Computed values

SbGaAl6N8 (Pm, No. 6) was studied in PET-OMAD-S (machine-learned potential), where its unit cell volume (16 atoms) equals 181.7 Å³.
Nb2WMo (P4/mmm) was studied in r2SCAN, where its unit cell volume equals 67.06 Å³, its number of atoms in the cell equals 4 and its volume per atom equals 16.76 Å³.
Within PBEsol, scheelite strontium tungsten oxide is found to have a unit cell volume of 347.8 Å³ and a number of formula units Z of 4.
barium hafnium sulfide (R-3c, No. 167) was studied in r2SCAN, where its cell volume (hexagonal axes) equals 740.7 Å³ and its number of atoms in the cell equals 30.
Within r2SCAN, tetragonal silver indium disulfide is found to have a unit cell volume of 393.9 Å³ and a number of formula units Z of 4.
CuGa2O4 (P4122) was studied in r2SCAN+U, where its unit cell volume (Z = 4) equals 286.2 Å³.
NbVMo14 (Cmmm, No. 65) was studied in r2SCAN, where its volume of the conventional unit cell equals 499.5 Å³ and its number of formula units Z equals 2.
Within PBEsol, La5YSnSiC2 (Immm, No. 71) is found to have a conventional cell volume (Z = 2) of 517.5 Å³.